Computed values

r2SCAN+rVV10 predicts that tetragonal TaMoN(001)/rhombohedral MoS2(0001) (remark: this method failed a lab check: work of separation) has a separation work of 0.900 J/m2. r2SCAN+rVV10 predicts that a film of NiAl(110) on ε-TaN-structured TaN(11−20) has an ideal work of separation (W_sep) of 1.98 J/m2, a work of adhesion (limited to the metal's work of cohesion) of 1.98 J/m2, a contact angle of 90 degrees and an interlayer distance at the interface of 1.74 Å.